Simulation summary

formula; symmetry; case; functional; result
La₄Ru₂Au; Cc, monoclinic; -; DFT-r2SCAN; "first-neighbor distance r(La–Ru) 2.49 Å; first-neighbor distance r(Ru–Au) 2.95 Å"
BaSnF₆; Fm3̄m, cubic; +0.8% biaxial strain in the (001) plane; PET-MAD-S 1.6 (machine-learned potential); "strain energy 0.988 meV/atom; mean in-plane normal stress in the tension-positive convention 0.796 GPa"